Computed values

[SevenNet-0 (machine-learned potential)] Ti2CrN3 (Immm): cell volume = 111.7 Å³, number of atoms in the cell = 12